DFT results

Q: What does scattering in proportion to the density of states in r2SCAN give for ZnAuPS4 (I-4) (temperature: 300, doping: 19)?
A: The n-type Seebeck coefficient S (10¹⁹ cm⁻³, 300 K, DOS-proportional scattering) is -112 μV/K and the thermopower at 300 K for 10¹⁹ cm⁻³ hole doping with a scattering rate proportional to the density of states is 334 μV/K.